{"formula": "monoclinic Pd2ZrSe3", "sg": "P21/m, monoclinic", "xc": "r2SCAN+rVV10", "center-to-center distance between adjacent layers in the bulk [Å]": 5.92, "shortest interatomic distance between layers [Å]": 3.50}
{"formula": "monoclinic PaHfSe4", "sg": "C2/m, monoclinic", "xc": "r2SCAN+rVV10", "center-to-center distance between adjacent layers in the bulk [Å]": 6.20, "shortest interatomic distance between layers [Å]": 3.76}